Simulation summary

r²SCAN predicts that rhombohedral LuZnPO (R-3m) has a calculated smallest direct band-gap energy Eg,dir of 1.38 eV.

PBEsol+DMFT predicts that martensitic NbCo2Sn has a largest lasting magnetic moment of any d shell in the paramagnetic regime of 0.441 Bohr magnetons and a maximum equal-time d-shell moment of 1.707 Bohr magnetons.

LDA gives rhombohedral BiAlO3 a volume of 10.6 Å³/atom.

r²SCAN gives the (221) surface of TaNb (Cmmm) a surface energy γ of 2.67 J/m^2.

r²SCAN+rVV10 predicts that tetragonal ordered Ge0.5Si0.5Se2 (P-42m) has a net magnetic moment μ of 0.00 μ_B/atom.

r²SCAN predicts that tetragonal TaRh2Ir (P4/mmm) (remark: metallic, and in good metals electrons carry most of the heat) has a K/G of 1.66, a longitudinal sound velocity of 5.79 km s⁻¹, a transverse wave speed cT of 3.35 km s⁻¹, a Debye sound velocity vD of 3.72 km s⁻¹, a Debye temperature TD of 453 K and a κL,min of 1.2 W/(m·K).

r²SCAN+rVV10 gives tetragonal PbPdCl4 (I-4m2) an electron density-of-states effective mass of 2.4 m₀, an effective DOS Nc (T = 300 K) of 9.1e+19 cm^-3, an E_CB2 − E_CB1 of 1.81 eV, an effective mass of a hole (m*h) of 1.1 m₀, a hole DOS mass mdh of 0.79 m₀ and a hole effective density of states (Nv) at 300 K of 1.8e+19 cm^-3.

r²SCAN predicts that trigonal InAl2NP2 (P3m1) (at a pressure of 8 GPa) has a lowest zone-center optical phonon frequency (negative if imaginary) of 68.11 1/cm, an average κL at 300 K of 36.65 W/(m·K), a phonon thermal conductivity perpendicular to the c-axis at 300 K of 42.80 W/(m·K), a c-axis lattice thermal conductivity at 300 K of 24.34 W/(m·K) and an isotropic average of the lattice thermal conductivity tensor at 300 K in the absence of isotopic disorder of 36.73 W/(m·K).

LDA gives triclinic C8H10INO (P-1) (remark: doubtful) a directionally averaged hole effective mass (harmonic mean) of 4.230 m₀.

r²SCAN gives trigonal PrGdAg2O4 (P-3m1) an average electron effective mass of 0.64 m₀.

r²SCAN predicts that trigonal RuIr (P3m1) has a formation energy of 0.00 eV atom⁻¹.

HSE06 predicts that a complex of O replacing N and F replacing N in gallium(III) nitride has a defect magnetic moment μ in the q = +3 state of 0 Bohr magnetons and a defect magnetic moment μ in the q = +1 state of 0 Bohr magnetons.

r²SCAN predicts that rhombohedral CuGePSe (R3m) has a Ge NQCC (absolute value) of 5.04 MHz, a highest zero-field quadrupole resonance frequency of the Ge nuclei of 0.840 MHz, a main component Vzz of the EFG tensor at P of -7.86 ×10²¹ V/m², a quadrupole asymmetry parameter for phosphorus of 0.00, a main component Vzz of the EFG tensor at Se of 33.5 ×10²¹ V/m² and a quadrupole asymmetry parameter for selenium of 0.00.

r²SCAN predicts that Y8P3NS4 (R-3m) has an avg. Bader vol. (Y) of 15.0 Å³, an avg. Bader vol. (P) of 28.9 Å³, an avg. Bader vol. (N) of 19.6 Å³ and an avg. Bader vol. (S) of 27.7 Å³.

r²SCAN predicts that tetragonal Sr2Au10AlGa (P-4m2) (ε = -3% along [001], all other strain components zero) has an average nearest-neighbor distance ⟨dNN⟩ of 2.774 Å, a shortest Au nearest-neighbour distance of 2.583 Å and a longest Au bond length in the first coordination shell of 3.257 Å.

PBEsol gives LaIrGe (P63/mmc) a density of states within about 0.2 eV of the Fermi energy of 0.794 states/eV per atom, an intraband plasma frequency ωp (isotropic average) of 3.830 eV, a Drude plasma frequency for light polarized in the basal plane of 3.967 eV, an ωp ∥ c of 3.541 eV, a directionally averaged resistivity–mean free path product of 15.46 10⁻¹⁶ Ω m² and an ab-plane ρ × λ of 15.80 10⁻¹⁶ Ω m².

r²SCAN gives LaPdAl3 (I-4m2) an avg. Bader vol. (La) of 23.0 Å³, an avg. Bader vol. (Pd) of 27.2 Å³ and an avg. Bader vol. (Al) of 17.2 Å³.

r²SCAN predicts that trigonal Mg7Zr2 (P-31m) has a main component Vzz of the EFG tensor at Zr of 3.80 ×10²¹ V/m², a quadrupole asymmetry parameter for zirconium of 0.00, a Zr NQCC (absolute value) of 16.2 MHz and a highest zero-field quadrupole resonance frequency of the Zr nuclei of 4.85 MHz.

r²SCAN predicts that ErBi2O4I (P4/mmm) has a shear elastic modulus of 42.9 GPa, a Young's modulus (Y) of 108 GPa, a negative ratio of transverse to axial strain of 0.26, a density ρ of 8.82 g/cm3, a modulus of hydrostatic compression of 67.8 GPa and a universal anisotropy index (5G_V/GR + KV/KR − 6) of 1.3.

r²SCAN+SOC predicts that monoclinic FeCo4Ge (C2/m) has a spin magnetisation of 1.64 T.

r²SCAN gives trigonal Y2Cu6Ga (P-3m1) an unscreened plasma energy of the conduction electrons of 4.34 eV, an unscreened plasma energy (minimum over polarisation directions) of 4.15 eV, an energy of the lowest-lying plasmon of 13.56 eV, a localized surface plasmon resonance quality factor −ε1/ε2 at 633 nm of 1.0, a percentage of solar radiation absorbed by an opaque slab of 31 % and a visible light transmittance of a 10 nm film of 32 %.

r²SCAN predicts that orthorhombic ZnIn8Bi2 (Immm) has a N(EF) including spin-orbit coupling of 0.45 per eV per atom.

r²SCAN+U predicts that triclinic CaCoP2O7 (P-1) has a C44 of 45.6 GPa, a C55 of 45.1 GPa, a C66 of 61.8 GPa, a C14 of -5.5 GPa, a C15 of 2.5 GPa and a C16 of -15.0 GPa.

MS1 gives tiemannite (mercuric selenide) a calculated bandgap of 0.00 eV. Measurements on it find a band gap of 0.0 eV (zero-gap material).

r²SCAN predicts that monoclinic Cu3MgAl2O6 (C2/m) has a calculated bandgap of 0.00 eV.

r²SCAN predicts that tetragonal TiWZn (P4/nmm) has an intensity reflection coefficient at 450 nm of 58 %, an intensity reflection coefficient at 550 nm of 56 %, an intensity reflection coefficient at 633 nm of 60 % and an intensity reflection coefficient at 650 nm of 61 %.

r²SCAN+U predicts that Ni13Al4Sb2Si2O28 (C2/m) has a volume of 10.5 Å³/atom.

PBEsol predicts that Al substituting for Cu in Cu6MnO8 (I4/mmm) (1 in 12) (remark: doubtful) has a substitution energy E_sub of -3.75 eV.

r²SCAN predicts that hexagonal NdMgPt (P-62m) has a Drude plasma energy of 3.5 eV, a root mean square electron velocity on the Fermi surface of 0.34 ×10⁶ m/s, an ω_log of 9.7 meV, an α²F(ω)/ω-weighted RMS phonon energy of 12 meV, an electron-phonon coupling constant λ times mean square phonon energy of 120 meV² and a phonon energy at which the cumulative electron-phonon coupling λ(ω) reaches half its total of 10 meV.

PET-MAD-S 1.6 (machine-learned potential) predicts that cubic TiPdZn2 (F-43m) has a Voigt–Reuss–Hill shear modulus of 39.19 GPa, a modulus of elasticity (Hill average) of 107.0 GPa, an elastic modulus C11 of 152.1 GPa, an elastic modulus C12 of 122.9 GPa, an elastic modulus C44 of 73.99 GPa and a polycrystalline Poisson's ratio ν (Hill average) of 0.365.

r²SCAN predicts that a complex of a K interstitial and C replacing Si in alpha-quartz silicon dioxide (remark: the host may rearrange around C_Si–K_i(-1); the host may rearrange around K_i(-1)) has an E_bind (positive means attraction) for (C(Si)–K(i))^1- formed from C(Si)^0 + K(i)^1- of 2.46 eV.

PBEsol predicts that cubic Rb2NaCaF6 (Fm-3m) (at a pressure of 6 GPa) has a volume of 15.3 Å³/atom.